{"formula": "Ti6FeS2", "sg": "P-62m", "xc": "r2SCAN meta-GGA", "width of hyperbolic range [eV]": 0.00, "mean interband ε2 from 800 to 2500 nm": 43}
{"formula": "BaRhO3", "sg": "P63/mmc", "xc": "r2SCAN meta-GGA", "width of hyperbolic range [eV]": 0.82, "mean interband ε2 from 800 to 2500 nm": 0.25}